At the DFT (PBEsol) level, AlB2N2P in #119 (-1.2% uniaxial deformation along [100]) shows a lowest optical phonon at the zone centre (negative if imaginary) of 276.9 cm⁻¹, a mean lattice thermal conductivity at 300 K of 78.73 W/(m K), a lattice thermal conductivity across the c axis at 300 K of 88.26 W/(m K) and a mean lattice thermal conductivity at 300 K with a single isotope of each element of 81.28 W/(m K).
According to DFT (PBEsol), AgAlCuTi in #99 has a lowest optical phonon at the zone centre (negative if imaginary) of 123.0 cm⁻¹, a resistivity from phonons at 300 K (in the basal plane) of 15.37 μΩ cm, a resistivity from phonons at 300 K (along c) of 22.30 μΩ cm, an electron-phonon coupling constant λ of 0.347 and an electrons' mean free path at 300 K of 6.485 nm.
At the DFT (PBEsol) level, AlC2Ti in #166 shows a lowest optical phonon at the zone centre (negative if imaginary) of 225.0 cm⁻¹, a resistivity from phonons at 300 K (in the basal plane) of 12.25 μΩ cm, a resistivity from phonons at 300 K (along c) of 22.64 μΩ cm, an electron-phonon coupling constant λ of 0.507 and an electrons' mean free path at 300 K of 6.851 nm.
According to DFT (PBEsol), Cd2SeTe2Zn in #119 has a lowest optical phonon at the zone centre (negative if imaginary) of 39.04 cm⁻¹, a mean lattice thermal conductivity at 300 K of 5.336 W/(m K), a lattice thermal conductivity across the c axis at 300 K of 5.834 W/(m K) and a mean lattice thermal conductivity at 300 K with a single isotope of each element of 5.441 W/(m K).
According to EAM (force field), gamma-AlTi in #123 (at a pressure of 15 GPa) has a lowest optical phonon at the zone centre (negative if imaginary) of 226.3 cm⁻¹.
At the DFT (PBEsol) level, AsBeLi in #129 (remark: doubtful) shows a lowest optical phonon at the zone centre (negative if imaginary) of 113.3 cm⁻¹ and a thermal expansion coefficient along the c axis at 300 K of 22.32 10⁻⁶/K.
At the r2SCAN meta-GGA level, D019 GaTi3 in #194 ((0001) biaxial strain, ε = +1.5%) shows a lowest optical phonon at the zone centre (negative if imaginary) of 137.6 cm⁻¹.
According to PW91, W2MoO9 in Cmmm has a lowest optical phonon at the zone centre (negative if imaginary) of -366.8 cm⁻¹.